Simulation summary

formula	space group	theory	result
Ba<sub>3</sub>SrNb<sub>2</sub>O<sub>9</sub>	P-3m1	HSE06 hybrid DFT	unit-cell volume 234.5 Å³; number of atoms in the cell 15
Zn<sub>8</sub>In	I4/mmm	PET-OMat-S (machine-learned potential)	unit cell volume 295.5 Å³; number of formula units Z 2
PrPt	Pnma	PBE0	conventional cell volume (Z = 4) 197.4 Å³
MgHgGe2As3P	P1	HSE06 hybrid DFT	volume of the conventional unit cell 193.9 Å³; number of atoms in the cell 8
Mn<sub>3</sub>Zn<sub>2</sub>Ge<sub>5</sub>	P4/mmm	r2SCAN meta-GGA	unit cell volume 162.9 Å³; number of formula units Z 1; volume per atom 16.29 Å³
YNiSi	I4<sub>1</sub>md	DFT (PBEsol)	cell volume 211.3 Å³; number of atoms in the cell 12
pyrite-type NiP<sub>2</sub>	-	r2SCAN meta-GGA	conventional cell volume (Z = 4) 161.0 Å³
Mg<sub>3</sub>BN<sub>3</sub>	P-6m2	r2SCANh	volume of the conventional unit cell (7 atoms) 86.10 Å³
Zn4S3Te	Amm2	r2SCAN meta-GGA	unit cell volume (16 atoms) 344.7 Å³
W	-	r2SCAN+rVV10	unit cell volume (2 atoms) 31.34 Å³; volume per atom 15.67 Å³
Na<sub>2</sub>In<sub>2</sub>TeSe<sub>3</sub>	C2	MACE-MPA-0 (machine-learned potential)	unit cell volume 526.6 Å³; number of formula units Z 2; volume per atom 32.91 Å³
ZrAlC<sub>2</sub>	P4/mmm	HSE06 hybrid DFT	cell volume (Z = 1) 46.53 Å³
AcSCl	F-43m	PET-OMat-S (machine-learned potential)	unit cell volume 351.8 Å³; number of atoms in the cell 12
Ti4Se3Te5	P3m1	rev-vdW-DF2	volume of the unit cell 303.8 Å³; number of formula units Z 1
Sc<sub>4</sub>TiN<sub>5</sub>	I4/mmm	r2SCAN meta-GGA	unit-cell volume (Z = 2) 218.8 Å³
Pd<sub>2</sub>CuSn	Pmmn	r2SCAN meta-GGA	conventional cell volume (Z = 2) 122.8 Å³